Calculated properties

[rev-vdW-DF2] MoWS4 (P-6m2): cell volume V = 108.6 Å³, number of atoms in the cell = 6
[mBEEF] Au2Pb3 (P63/mmc): unit cell volume (Z = 2) = 264.0 Å³